Ba₃CdRe₂O₉ in No. 164 / r²SCAN / energy separation to the next valence band of the same spin 0.00 eV
CsAgScTe₃ in No. 11 / r²SCAN+rVV10 / volume 34.1 Å^3/atom
MnHf₅N₆ in No. 12 / r²SCAN / ΔE_f -1.71 eV/atom
Ag₃CuS₂ in No. 88 / r²SCAN / phonon free energy F_ph(50 K) 23 meV/atom / phonon free energy F_ph(100 K) 14 meV/atom / phonon free energy F_ph(200 K) -17 meV/atom / phonon free energy F_ph(298 K) -59 meV/atom / phonon free energy F_ph(600 K) -230 meV/atom / phonon free energy F_ph(1000 K) -516 meV/atom
La2Pd6SnB in R-3m / r²SCAN / number of 5d electrons per lanthanum atom in filled states 1.9 / mean energy of the filled lanthanum 5d states measured from the Fermi level -2.68 eV / number of 4f electrons per lanthanum atom in filled states 0.2 / mean energy of the filled lanthanum 4f states measured from the Fermi level -2.40 eV / number of 4d electrons per palladium atom in filled states 9.2 / mean energy of the filled palladium 4d states measured from the Fermi level -3.30 eV
Sr(OH)₂ in No. 62, (001) slab, outermost layer OH, subsurface H, O and Sr / r²SCAN / E_surf 0.42 J/m2
Sc₃RhO₆ in No. 148 / r²SCAN / total magnetic moment per atom 0.00 μB per atom
indium arsenide (100)/zinc telluride (100) heterostructure, fit 2 / HSE / barrier height for holes going from InAs to ZnTe -0.18 eV
ZnNi9O10 in P-1 / r²SCAN+U / hull distance 13 meV/atom / ρ_calc 6.80 g/cc
SrTa₂Si₄O₁₄ in No. 8, gap: HSE06, wavelength: 589, thickness: 500 / r²SCAN with independent particles and HSE06's gap / polarization anisotropy of the absorption onset 0.40 eV / optical absorption coefficient α at 589 nm 0.00 per μm / maximum theoretical power conversion efficiency (PCE) of a solar absorber layer 500 nm thick 0.0 % / independent-particle electronic dielectric constant 2.93 / Abbe value 40.0
Cu₃Fe₂(SeO₃)₆ in No. 14 / HSE / largest sphere-integrated Fe moment magnitude 4.02 μB / largest sphere-integrated Cu moment magnitude 0.77 μB / largest sphere-integrated O moment magnitude 0.11 μB
AgCrTe2 in R3m / r²SCAN+rVV10 / linear strain along a (%) per 1% increase in volume 0.42 / % change in c per 1% change in cell volume 0.16
MgZn₂O₃ in No. 119, -0.75% biaxial strain in the (110) plane / PBEsol+D3 / volume 11.7 Å^3/atom
film of crystalline Ru₃Sc on a-Al₂O₃, with 2 interfacial O atoms per nm² / r²SCAN with HSE06 band edges (remark: a learned potential made the glass; doubtful) / E_F − E_v at the interface 4.40 eV
cubic ScPb₂TaO₆ / HSE / ΔE_f -2.40 eV/atom
Ni₄CoAu₂In₃ in No. 6 / MACE-MPA-0 (machine-learned potential) / ΔE_f 0.04 eV/atom
V₃PdAu₂ in No. 59 / r²SCAN / ΔE_f -0.12 eV/atom
vanadomalayaite (CaVSiO₅) / HSE / calculated E_g (direct) 2.42 eV
rhombohedral LaOF in No. 166, substitutional terbium on the lanthanum site / r²SCAN with HSE06 band edges (remark: further charges may be stable) / FWHM at room temperature of the luminescence from electron capture by a centre of charge +1 0.74 eV
Zr2AsP in R3m / r²SCAN / number of 4d electrons per zirconium atom in filled states 3.1 / mean energy of the filled zirconium 4d states measured from the Fermi level -3.04 eV / number of 4s electrons per arsenic atom in filled states 1.5 / mean energy of the filled arsenic 4s states measured from the Fermi level -11.25 eV / number of 4p electrons per arsenic atom in filled states 3.8 / mean energy of the filled arsenic 4p states measured from the Fermi level -3.22 eV
Zr₂VAl in No. 123 / r²SCAN with spin–orbit coupling / m_L(V) with spins along the c direction -0.038 μB / orbital moment μ_L of V for spins parallel to the a axis -0.035 μB
K₄AgBr₆ in No. 128 / r²SCAN+rVV10 / nearest-neighbour Ag–Br distance 2.60 angstrom / nearest-neighbour K–Br distance 3.23 angstrom
Ni₂Pd₉AlTe₂ in No. 123, double counting: fixed, bands: pbesol, kelvin: 600 / PBEsol+DMFT at 600 K with a fixed double counting, paramagnetic / calculated paramagnetic-phase band gap from dynamical mean-field theory 0.0 eV / largest persistent on-site moment along one axis in the paramagnetic DMFT solution 0.84 μB / maximum instantaneous local moment along a single axis (DMFT) 1.05 μB
film of Ti₅Si₄(001) on CdZnTe₂(100) [zincblende (110)] / r²SCAN+rVV10 (remark: this method failed a lab check: work of separation) / work per unit area to separate the interface into two free surfaces 1.35 J/m2
Rb₂Cd₃SnP₄ in No. 8 / r²SCAN+rVV10 / calculated energy gap 0.00 eV
La₃InO₆ in No. 36, lanthanum interstitial / HSE / trap level E_t − E_v (+/3+) 3.00 eV / trap depth E_c − E_t (+/3+) 1.27 eV
CdSbP in P41212, temperature: 300 / Boltzmann equation in PET-MAD, on a structure that the potential relaxed and DFT didn't / relative coherence contribution to the lattice thermal conductivity at room temperature (BTE, machine-learned potential) 3.15 % / MLIP-BTE ratio of four-phonon to total scattering for heat-conducting modes at room temperature 9.2 % / phonon mean free path at 50% cumulative lattice thermal conductivity at room temperature (BTE, machine-learning potential) 132.4 nm / 300 K lattice thermal conductivity (LTC) along a from the Peierls–Boltzmann equation using a machine-learned potential 3.06 W/(m·K) / BTE-calculated LTC along the b axis at room temperature using a machine-learning force field (MLFF) 3.06 W/(m·K) / c-axis phonon thermal conductivity κ_ph at room temperature (Boltzmann transport equation, MLFF) 2.72 W/(m·K)
zircon LuVO₄ / r²SCAN0 / ΔE_f -3.30 eV/atom
Cs₃(HSeO₄)(SeO₄) in No. 11 / r²SCAN / number of 2p electrons per oxygen atom in filled states 4.9 / mean energy of the filled oxygen 2p states measured from the valence band edge -1.93 eV
FeCoNi₂ in No. 65 / r²SCAN / plasma energy 6.98 eV / Fermi velocity v_F (rms) 5.46 ×10⁵ m/s / bulk resistivity × electron mean free path 7.81 ×10⁻¹⁶ Ω m² / min. plasma freq. 6.73 eV / maximum plasma frequency 7.36 eV / resistivity–mean free path product along the best axis 6.66 ×10⁻¹⁶ Ω m²
KInTe₂ in No. 140 / r²SCAN+rVV10 / rms displacement of K along c at 298 K 0.148 angstrom / square root of the mean-square displacement (MSD) of K along an axis normal to c at 298 K 0.170 angstrom / rms displacement of In along c at 298 K 0.106 angstrom / square root of the mean-square displacement (MSD) of In along an axis normal to c at 298 K 0.144 angstrom / rms displacement of Te along c at 298 K 0.125 angstrom / square root of the mean-square displacement (MSD) of Te along an axis normal to c at 298 K 0.134 angstrom
K₂CdTe₂ in No. 72 / DD-RSH-CAM with spin-orbit coupling / calculated energy gap 3.25 eV